Within r²SCAN, K2PH2 in Cm is found to have a volume of 23 Å³/atom. Within HSEsol, zinc metaphosphate in Cc (biaxially strained by +2% in the (001) plane) is found to have a calculated smallest direct gap of 6.709 eV.